First-principles data

orthorhombic Mo$_2$Fe$_3$B$_2$ (Cmmm) / r2SCAN / plasma frequency 4.31 eV / root-mean-square Fermi velocity 4.29 ×10⁵ m/s / resistivity–mean free path product (ρλ) 12.6 ×10⁻¹⁶ Ω m² / plasma frequency along the direction where it is lowest 3.51 eV / maximum plasma frequency 4.86 eV / ρλ product along the best axis 10.5 ×10⁻¹⁶ Ω m²
rhombohedral YbHfP$_2$ (R$\bar{3}$m) / r2SCAN / plasma frequency 2.16 eV / root-mean-square Fermi velocity 3.15 ×10⁵ m/s / resistivity–mean free path product (ρλ) 35.0 ×10⁻¹⁶ Ω m² / plasma frequency along the direction where it is lowest 2.13 eV / maximum plasma frequency 2.23 eV / ρλ product along the best axis 33.5 ×10⁻¹⁶ Ω m²
Zr4ZnSn (P4/mcc) / r2SCAN / plasma frequency 2.84 eV / root-mean-square Fermi velocity 2.59 ×10⁵ m/s / resistivity–mean free path product (ρλ) 17.0 ×10⁻¹⁶ Ω m² / plasma frequency along the direction where it is lowest 2.60 eV / maximum plasma frequency 3.28 eV / ρλ product along the best axis 13.9 ×10⁻¹⁶ Ω m²
rhombohedral La$_8$As$_3$PS$_4$ (R$\bar{3}$m) / r²SCAN+rVV10 / plasma frequency 3.96 eV / root-mean-square Fermi velocity 6.75 ×10⁵ m/s / resistivity–mean free path product (ρλ) 22.0 ×10⁻¹⁶ Ω m² / plasma frequency along the direction where it is lowest 3.86 eV / maximum plasma frequency 4.15 eV / ρλ product along the best axis 20.4 ×10⁻¹⁶ Ω m²